monoclinic BeCu₂SiTeSe₃ in Cm, No. 8 by PBEsol+D3 (remark: doubtful: it includes the strain energy of another functional's geometry) → energy relative to the P1 order with 67% unlike pairs 28.84 meV/atom